Compound, Space group, Method, Result
AgPdInO₄, Imma, r²SCAN, "In rms displacement from equilibrium along a, ⟨u_a²⟩^(1/2), at 298 K 0.087 Å; √⟨u_b²⟩ of In at 298 K 0.077 Å; rms displacement of In along c at 298 K 0.080 Å; O rms displacement from equilibrium along a, ⟨u_a²⟩^(1/2), at 298 K 0.082 Å; √⟨u_b²⟩ of O at 298 K 0.085 Å; rms displacement of O along c at 298 K 0.083 Å"
Na₂LiY₃Se₆, C2/m, r2SCAN+rVV10, "Na rms displacement from equilibrium along a, ⟨u_a²⟩^(1/2), at 298 K 0.133 Å; √⟨u_b²⟩ of Na at 298 K 0.133 Å; rms displacement of Na along c at 298 K 0.121 Å; Li rms displacement from equilibrium along a, ⟨u_a²⟩^(1/2), at 298 K 0.246 Å; √⟨u_b²⟩ of Li at 298 K 0.244 Å; rms displacement of Li along c at 298 K 0.236 Å"
V₂P, Pnma, r²SCAN, "V rms displacement from equilibrium along a, ⟨u_a²⟩^(1/2), at 298 K 0.063 Å; √⟨u_b²⟩ of V at 298 K 0.065 Å; rms displacement of V along c at 298 K 0.063 Å; P rms displacement from equilibrium along a, ⟨u_a²⟩^(1/2), at 298 K 0.063 Å; √⟨u_b²⟩ of P at 298 K 0.058 Å; rms displacement of P along c at 298 K 0.064 Å"
Cr₂As, P4/nmm, r²SCAN, rms displacement of Cr along c at 298 K 0.080 Å; Cr RMS displacement ⊥ c at 298 K 0.094 Å; rms displacement of As along c at 298 K 0.077 Å; As RMS displacement ⊥ c at 298 K 0.082 Å
Ba2Sr2Y2Cu6O13, Fmm2, r²SCAN, "O rms displacement from equilibrium along a, ⟨u_a²⟩^(1/2), at 298 K 0.100 Å; √⟨u_b²⟩ of O at 298 K 0.093 Å; rms displacement of O along c at 298 K 0.104 Å"
TbMoO4F, P21/c, r²SCAN, "Tb rms displacement from equilibrium along a, ⟨u_a²⟩^(1/2), at 298 K 0.075 Å; √⟨u_b²⟩ of Tb at 298 K 0.079 Å; rms displacement of Tb along c at 298 K 0.069 Å; Mo rms displacement from equilibrium along a, ⟨u_a²⟩^(1/2), at 298 K 0.079 Å; √⟨u_b²⟩ of Mo at 298 K 0.071 Å; rms displacement of Mo along c at 298 K 0.076 Å"
MnAsS₄, C2/m, r2SCAN+rVV10, "S rms displacement from equilibrium along a, ⟨u_a²⟩^(1/2), at 298 K 0.098 Å; √⟨u_b²⟩ of S at 298 K 0.083 Å; rms displacement of S along c at 298 K 0.088 Å"
SrCaZnSbP, Cmc2₁, r2SCAN+rVV10, "P rms displacement from equilibrium along a, ⟨u_a²⟩^(1/2), at 298 K 0.087 Å; √⟨u_b²⟩ of P at 298 K 0.100 Å; rms displacement of P along c at 298 K 0.097 Å"
YCr(BO3)2, R-3, r2SCAN+U, rms displacement of O along c at 298 K 0.089 Å; O RMS displacement ⊥ c at 298 K 0.072 Å
herderite (CaBe(PO₄)F), -, r²SCAN, "F rms displacement from equilibrium along a, ⟨u_a²⟩^(1/2), at 298 K 0.079 Å; √⟨u_b²⟩ of F at 298 K 0.109 Å; rms displacement of F along c at 298 K 0.095 Å"
Sr₂MgMoO₆, P2₁/c, r²SCAN, "Sr rms displacement from equilibrium along a, ⟨u_a²⟩^(1/2), at 298 K 0.087 Å; √⟨u_b²⟩ of Sr at 298 K 0.093 Å; rms displacement of Sr along c at 298 K 0.090 Å; Mg rms displacement from equilibrium along a, ⟨u_a²⟩^(1/2), at 298 K 0.068 Å; √⟨u_b²⟩ of Mg at 298 K 0.067 Å; rms displacement of Mg along c at 298 K 0.070 Å"
SrAu₃In₃, Pmmn, r²SCAN, "Sr rms displacement from equilibrium along a, ⟨u_a²⟩^(1/2), at 298 K 0.115 Å; √⟨u_b²⟩ of Sr at 298 K 0.122 Å; rms displacement of Sr along c at 298 K 0.124 Å; Au rms displacement from equilibrium along a, ⟨u_a²⟩^(1/2), at 298 K 0.116 Å; √⟨u_b²⟩ of Au at 298 K 0.133 Å; rms displacement of Au along c at 298 K 0.121 Å"
LiBaBO₃, P2₁/c, r²SCAN, "B rms displacement from equilibrium along a, ⟨u_a²⟩^(1/2), at 298 K 0.087 Å; √⟨u_b²⟩ of B at 298 K 0.081 Å; rms displacement of B along c at 298 K 0.086 Å; O rms displacement from equilibrium along a, ⟨u_a²⟩^(1/2), at 298 K 0.116 Å; √⟨u_b²⟩ of O at 298 K 0.096 Å; rms displacement of O along c at 298 K 0.113 Å"
Sr₂ScAlO₅, Cmc2₁, r²SCAN, "Al rms displacement from equilibrium along a, ⟨u_a²⟩^(1/2), at 298 K 0.061 Å; √⟨u_b²⟩ of Al at 298 K 0.078 Å; rms displacement of Al along c at 298 K 0.072 Å; O rms displacement from equilibrium along a, ⟨u_a²⟩^(1/2), at 298 K 0.074 Å; √⟨u_b²⟩ of O at 298 K 0.083 Å; rms displacement of O along c at 298 K 0.083 Å"
AgMn₂GeTe₄, I-42m, r2SCAN+rVV10, rms displacement of Te along c at 298 K 0.155 Å; Te RMS displacement ⊥ c at 298 K 0.144 Å
BaLa₂(TeO₆)(O₂), P-1, r²SCAN, "Ba rms displacement from equilibrium along a, ⟨u_a²⟩^(1/2), at 298 K 0.141 Å; √⟨u_b²⟩ of Ba at 298 K 0.138 Å; rms displacement of Ba along c at 298 K 0.087 Å; La rms displacement from equilibrium along a, ⟨u_a²⟩^(1/2), at 298 K 0.089 Å; √⟨u_b²⟩ of La at 298 K 0.077 Å; rms displacement of La along c at 298 K 0.080 Å"
KNa₂YSi₆O₁₅, Imma, r²SCAN, "O rms displacement from equilibrium along a, ⟨u_a²⟩^(1/2), at 298 K 0.103 Å; √⟨u_b²⟩ of O at 298 K 0.109 Å; rms displacement of O along c at 298 K 0.096 Å"
witherite (BaCO₃), Pnma, r²SCAN, "Ba rms displacement from equilibrium along a, ⟨u_a²⟩^(1/2), at 298 K 0.104 Å; √⟨u_b²⟩ of Ba at 298 K 0.090 Å; rms displacement of Ba along c at 298 K 0.093 Å; C rms displacement from equilibrium along a, ⟨u_a²⟩^(1/2), at 298 K 0.100 Å; √⟨u_b²⟩ of C at 298 K 0.093 Å; rms displacement of C along c at 298 K 0.100 Å"
Ba₂CaIn₂As₄, C2/m, r2SCAN+rVV10, "In rms displacement from equilibrium along a, ⟨u_a²⟩^(1/2), at 298 K 0.108 Å; √⟨u_b²⟩ of In at 298 K 0.099 Å; rms displacement of In along c at 298 K 0.119 Å; As rms displacement from equilibrium along a, ⟨u_a²⟩^(1/2), at 298 K 0.111 Å; √⟨u_b²⟩ of As at 298 K 0.099 Å; rms displacement of As along c at 298 K 0.106 Å"
Na₂AlSi₃O₈(OH), P-1, r²SCAN, "O rms displacement from equilibrium along a, ⟨u_a²⟩^(1/2), at 298 K 0.107 Å; √⟨u_b²⟩ of O at 298 K 0.107 Å; rms displacement of O along c at 298 K 0.104 Å"
Ba₃FeIr₂O₉, P6₃/mmc, r2SCAN+U, rms displacement of Ba along c at 298 K 0.088 Å; Ba RMS displacement ⊥ c at 298 K 0.080 Å; rms displacement of Fe along c at 298 K 0.069 Å; Fe RMS displacement ⊥ c at 298 K 0.069 Å; rms displacement of Ir along c at 298 K 0.056 Å; Ir RMS displacement ⊥ c at 298 K 0.057 Å
ordered Ba₀.₅Ca₀.₅SeO₄, R-3, r²SCAN, rms displacement of Ba along c at 298 K 0.109 Å; Ba RMS displacement ⊥ c at 298 K 0.111 Å; rms displacement of Ca along c at 298 K 0.104 Å; Ca RMS displacement ⊥ c at 298 K 0.106 Å; rms displacement of Se along c at 298 K 0.101 Å; Se RMS displacement ⊥ c at 298 K 0.090 Å
TlTeF₅, Pnma, r2SCAN+rVV10, "F rms displacement from equilibrium along a, ⟨u_a²⟩^(1/2), at 298 K 0.190 Å; √⟨u_b²⟩ of F at 298 K 0.190 Å; rms displacement of F along c at 298 K 0.183 Å"
InV(PO₄)₂, C2/m, r2SCAN+U, "In rms displacement from equilibrium along a, ⟨u_a²⟩^(1/2), at 298 K 0.073 Å; √⟨u_b²⟩ of In at 298 K 0.085 Å; rms displacement of In along c at 298 K 0.061 Å; V rms displacement from equilibrium along a, ⟨u_a²⟩^(1/2), at 298 K 0.066 Å; √⟨u_b²⟩ of V at 298 K 0.070 Å; rms displacement of V along c at 298 K 0.059 Å"
MoSeS, P-3m1, r2SCAN+rVV10, rms displacement of Mo along c at 298 K 0.077 Å; Mo RMS displacement ⊥ c at 298 K 0.060 Å; rms displacement of Se along c at 298 K 0.081 Å; Se RMS displacement ⊥ c at 298 K 0.071 Å; rms displacement of S along c at 298 K 0.081 Å; S RMS displacement ⊥ c at 298 K 0.074 Å
NbS2F2, P-1, r2SCAN+rVV10, "Nb rms displacement from equilibrium along a, ⟨u_a²⟩^(1/2), at 298 K 0.075 Å; √⟨u_b²⟩ of Nb at 298 K 0.067 Å; rms displacement of Nb along c at 298 K 0.090 Å; S rms displacement from equilibrium along a, ⟨u_a²⟩^(1/2), at 298 K 0.102 Å; √⟨u_b²⟩ of S at 298 K 0.096 Å; rms displacement of S along c at 298 K 0.108 Å"
Ca2Ge7O16, P-4b2, r²SCAN, rms displacement of Ca along c at 298 K 0.096 Å; Ca RMS displacement ⊥ c at 298 K 0.093 Å; rms displacement of Ge along c at 298 K 0.064 Å; Ge RMS displacement ⊥ c at 298 K 0.071 Å; rms displacement of O along c at 298 K 0.081 Å; O RMS displacement ⊥ c at 298 K 0.088 Å
LiCoF₄, P2₁/c, r2SCAN+U, "Li rms displacement from equilibrium along a, ⟨u_a²⟩^(1/2), at 298 K 0.128 Å; √⟨u_b²⟩ of Li at 298 K 0.141 Å; rms displacement of Li along c at 298 K 0.139 Å; Co rms displacement from equilibrium along a, ⟨u_a²⟩^(1/2), at 298 K 0.082 Å; √⟨u_b²⟩ of Co at 298 K 0.078 Å; rms displacement of Co along c at 298 K 0.073 Å"
MgMnTiS₄, Imma, r²SCAN, "Ti rms displacement from equilibrium along a, ⟨u_a²⟩^(1/2), at 298 K 0.118 Å; √⟨u_b²⟩ of Ti at 298 K 0.119 Å; rms displacement of Ti along c at 298 K 0.106 Å; S rms displacement from equilibrium along a, ⟨u_a²⟩^(1/2), at 298 K 0.098 Å; √⟨u_b²⟩ of S at 298 K 0.104 Å; rms displacement of S along c at 298 K 0.101 Å"
SrV₂F₆, P-31m, r2SCAN+U, rms displacement of Sr along c at 298 K 0.085 Å; Sr RMS displacement ⊥ c at 298 K 0.103 Å; rms displacement of V along c at 298 K 0.103 Å; V RMS displacement ⊥ c at 298 K 0.093 Å; rms displacement of F along c at 298 K 0.139 Å; F RMS displacement ⊥ c at 298 K 0.127 Å
SrSiN₂, P2₁/c, r²SCAN, "N rms displacement from equilibrium along a, ⟨u_a²⟩^(1/2), at 298 K 0.095 Å; √⟨u_b²⟩ of N at 298 K 0.091 Å; rms displacement of N along c at 298 K 0.088 Å"
Sr₅NbN₅, Pbcm, r²SCAN, "N rms displacement from equilibrium along a, ⟨u_a²⟩^(1/2), at 298 K 0.096 Å; √⟨u_b²⟩ of N at 298 K 0.102 Å; rms displacement of N along c at 298 K 0.099 Å"